Calculated properties

Mo2S3Te [P3m1]
functional: PBE+D3(BJ)
cell volume: 112.6 Å³
number of atoms in the cell: 6
volume per atom: 18.76 Å³

YNi3Be [Pm-3m]
functional: r²SCAN
cell volume V (Z = 1): 67.00 Å³

monoclinic Ni<sub>17</sub>Y<sub>2</sub> [No. 12]
functional: PBE
unit cell volume: 481.5 Å³
number of atoms in the cell: 38

Rb2Zn2OSeS [Cm]
functional: HSE06
cell volume (Z = 2): 329.3 Å³
volume per atom: 23.52 Å³

trigonal PdCoHf<sub>2</sub>Ge<sub>2</sub> [No. 156]
functional: MACE-MPA-0 (machine-learned potential)
volume of the conventional unit cell: 99.41 Å³
number of atoms in the cell: 6

FeGa2CrO6 [Pc]
functional: r2SCAN+U
volume of the unit cell: 196.2 Å³
number of atoms in the cell: 20
volume per atom: 9.810 Å³

hexagonal Au<sub>5</sub>Ca [No. 191]
functional: PBEsol
unit cell volume (Z = 1): 120.5 Å³

B2 PdCu [No. 221]
functional: WC
unit-cell volume: 25.94 Å³
number of atoms in the cell: 2

rock-salt LaTe [Fm-3m]
functional: r²SCAN
unit cell volume: 273.9 Å³
number of atoms in the cell: 8

trigonal Ba<sub>2</sub>H<sub>3</sub>I [No. 164]
functional: r²SCAN
cell volume V: 142.7 Å³
number of atoms in the cell: 6

Bi25VO40 [C2]
functional: r²SCAN
unit-cell volume (Z = 2): 2185 Å³

orthorhombic Co<sub>2</sub>MoVSi<sub>2</sub> [No. 31]
functional: MACE-MPA-0 (machine-learned potential)
unit-cell volume (12 atoms): 146.3 Å³

TiTe2 [Cm]
functional: rVV10
conventional cell volume (Z = 2): 170.8 Å³

PrCuIn [P-62m]
functional: r²SCAN
conventional cell volume (Z = 3): 205.7 Å³

trigonal Rb<sub>3</sub>Br<sub>2</sub>Cl [No. 164]
functional: r2SCAN+rVV10
conventional cell volume: 194.6 Å³
number of formula units Z: 1

zinc-blende InAs
functional: PBEsol
unit-cell volume: 225.6 Å³
number of formula units Z: 4

trigonal MoAlN<sub>2</sub> [No. 164]
functional: PBEsol
volume of the unit cell: 36.43 Å³
number of formula units Z: 1
volume per atom: 9.108 Å³

Ti4C2Bi2O [P-3m1]
functional: r²SCAN
unit cell volume: 140.2 Å³
number of atoms in the cell: 9

cubic CsCl [No. 221]
functional: PET-OMAD-S (machine-learned potential)
unit cell volume: 67.08 Å³
number of formula units Z: 1

monoclinic CuHF<sub>3</sub> [No. 14]
functional: r2SCAN+U
unit cell volume (20 atoms): 206.8 Å³

trirutile Cr<sub>2</sub>TeO<sub>6</sub>
functional: r2SCAN+U
volume of the conventional unit cell: 187.7 Å³
number of formula units Z: 2

orthorhombic Sn<sub>2</sub>Lu [No. 63]
functional: PBEsol
cell volume V (12 atoms): 290.2 Å³

HfTi3Ge2 [Fmm2]
functional: HSE06
cell volume: 404.6 Å³
number of formula units Z: 4

H2SO4 [C2/c]
functional: r2SCAN+rVV10
cell volume V (Z = 4): 290.4 Å³
volume per atom: 10.37 Å³

monoclinic CrTaHfN<sub>3</sub> [No. 12]
functional: PBEsol
cell volume V: 245.8 Å³
number of formula units Z: 4
volume per atom: 10.24 Å³

cubic Co<sub>7</sub>Fe<sub>5</sub>Si<sub>4</sub> [No. 215]
functional: r²SCAN
volume of the unit cell: 174.6 Å³
number of formula units Z: 1

cubic SnGaV<sub>2</sub> [No. 225]
functional: r²SCAN
volume of the conventional unit cell: 267.4 Å³
number of formula units Z: 4
volume per atom: 16.71 Å³

Li2LaTa2O7 [I4/mmm]
functional: r²SCAN
unit cell volume (24 atoms): 287.5 Å³
volume per atom: 11.98 Å³

orthorhombic ordered Sn<sub>0.5</sub>Ge<sub>0.5</sub>Se<sub>2</sub> [No. 65]
functional: PBE
volume of the unit cell: 319.5 Å³
number of atoms in the cell: 12

AgAsBr6K2 [Fm-3m, #225]
functional: r2SCAN+rVV10
cell volume: 1239 Å³
number of formula units Z: 4

monoclinic NbLaO<sub>4</sub>
functional: PET-OMat-S (machine-learned potential)
remark: doubtful
unit-cell volume (24 atoms): 348.3 Å³

Co3As [Cmcm]
functional: r²SCAN
volume of the unit cell (Z = 4): 192.5 Å³